Calculations on KGeIO6 (space group P312, #149) with DFT (r2SCAN) yield a calculated direct gap E_g^dir of 3.58 eV and a calculated fundamental gap including spin–orbit effects of 3.47 eV.